Computed values

With r²SCAN, we obtain for Ti₄CdC₃ [P6₃/mmc, no. 194] a ρ of 5.607 g cm⁻³, an average nearest-neighbor distance of 2.222 Å, a length of lattice vector a of 3.094 Å, a c-axis length of 24.29 Å and a ⟨d⟩ from the Cd site to its 12 NNs of 3.074 Å. With r²SCAN, we obtain for Pd₅SbP [P4/mmm, no. 123] a L* value of 78, a redness (a*) of -1, a b* (CIELAB color) of 2 and a chroma C* of 3.